Calculated properties

PbPtF6 (space group R-3m) was studied in r²SCAN, where its net magnetic moment equals 0.0 μB per atom.
EuMgHF3 (space group Cmc21) was studied in r²SCAN, where its formation energy equals -3.1 eV per atom.
Within r²SCANh, CdS2O7 (space group P21/c) is found to have a theoretical least direct gap of 6.00 eV, a density of 2.89 g/cm³ and an energy above competing phases of 14 meV/atom.
Within r²SCAN+rVV10, CsBaSb (space group P-62m) is found to have a density of 4.68 g/cm³ and a cohesive energy of 2.86 eV/atom.
As measured, InGaO3 (β-Ga2O3 type, C2/m) at ambient pressure has a band gap of 3.3 eV (approximate). hexagonal InGaO3 (space group P63/mmc) (at 6 GPa) was studied in HSE06@PBE, where its theoretical smallest direct gap equals 3.654 eV.
Within r²SCAN, Zr2Nb3N6 (space group Cm) is found to have a volume of 12 Å³ per atom.
Within r²SCAN, YNbCo4Sn2 (space group I41/amd) is found to have a volume of 16 Å³ per atom.
Within r²SCANh, Cu4TiS4 (space group I-42m) is found to have a theoretical least direct gap of 2.57 eV, a density of 4.60 g/cm³ and an energy above competing phases of -60 meV/atom.
Within r²SCAN, TeS3 (space group R-3c) is found to have a density of states within about 0.2 eV of the Fermi level of 0.573 states/eV per atom.
Within r²SCAN, Na4GeO4 (space group P-1) is found to have a density of 3.14 g/cm³, an energy above competing phases of -123 meV/atom and a cohesive energy of 4.05 eV/atom.
SnSe:Na ([Na] = 10^19 cm⁻³, growth temperature 450 °C, anion share 1) was studied in r²SCAN (remark: in holes, at the solubility limit), where its log10 of the doping limit per cm³ equals 20.29.
Within r²SCAN, La2MgSnO6 (space group R-3) is found to have a volume of 13 Å³ per atom.